{"compound": "monoclinic Dy2O3", "space_group": "C2/m", "method": "r2SCAN", "elastic constant C44 [GPa]": 42.1, "elastic constant C55 [GPa]": 79.4, "elastic constant C66 [GPa]": 101, "elastic constant C15 [GPa]": 19.8, "elastic constant C25 [GPa]": 19.2, "elastic constant C35 [GPa]": -5.1}
{"compound": "Au3In4", "space_group": "C2/m", "method": "r2SCAN", "elastic constant C46 [GPa]": 3.5}
{"compound": "CaBe2P2", "space_group": "P-3m1", "method": "r2SCAN", "elastic constant C11 [GPa]": 185, "elastic constant C12 [GPa]": 32.2, "elastic constant C13 [GPa]": 37.3, "elastic constant C33 [GPa]": 182, "elastic constant C44 [GPa]": 56.5, "elastic constant C14 [GPa]": 15.3}
{"compound": "UO2(OH)2", "space_group": "Cmce", "method": "r2SCAN+rVV10", "elastic constant C44 [GPa]": 10.3, "elastic constant C55 [GPa]": 61.1, "elastic constant C66 [GPa]": 13.7}
{"compound": "AuGaTe2", "space_group": "Ibam", "method": "r2SCAN+rVV10", "elastic constant C44 [GPa]": 15.3, "elastic constant C55 [GPa]": 18.0, "elastic constant C66 [GPa]": 20.3}
{"compound": "Ca5Pt3", "space_group": "I4/mcm", "method": "r2SCAN", "remark": "elastically unstable", "elastic constant C11 [GPa]": 105, "elastic constant C12 [GPa]": 44.3, "elastic constant C13 [GPa]": 32.6, "elastic constant C33 [GPa]": 74.6, "elastic constant C44 [GPa]": -7.9, "elastic constant C66 [GPa]": 33.9}
{"compound": "YCu2Te3", "space_group": "C2/m", "method": "r2SCAN+rVV10", "elastic constant C46 [GPa]": 3.2}
{"compound": "BaMnP2O7", "space_group": "P-1", "method": "r2SCAN+U", "elastic constant C45 [GPa]": 4.9, "elastic constant C46 [GPa]": 3.8, "elastic constant C56 [GPa]": -3.0}
{"compound": "Ca2AuN", "space_group": "R3m", "method": "r2SCAN", "elastic constant C11 [GPa]": 105, "elastic constant C12 [GPa]": 41.5, "elastic constant C13 [GPa]": 35.5, "elastic constant C33 [GPa]": 113, "elastic constant C44 [GPa]": 29.5, "elastic constant C14 [GPa]": 0.4}
{"compound": "AgCu2O4", "space_group": "P-1", "method": "r2SCAN", "elastic constant C44 [GPa]": 28.3, "elastic constant C55 [GPa]": 21.3, "elastic constant C66 [GPa]": 55.7, "elastic constant C14 [GPa]": 14.4, "elastic constant C15 [GPa]": 9.5, "elastic constant C16 [GPa]": -27.9}
{"compound": "BaSn2O3", "space_group": "C2", "method": "r2SCAN", "elastic constant C11 [GPa]": 65.0, "elastic constant C12 [GPa]": 25.0, "elastic constant C13 [GPa]": 36.5, "elastic constant C22 [GPa]": 58.1, "elastic constant C23 [GPa]": 20.0, "elastic constant C33 [GPa]": 86.8}
{"compound": "hexagonal Eu(OH)3", "method": "r2SCAN", "elastic constant C11 [GPa]": 107, "elastic constant C12 [GPa]": 43.9, "elastic constant C13 [GPa]": 54.2, "elastic constant C33 [GPa]": 164, "elastic constant C44 [GPa]": 17.4}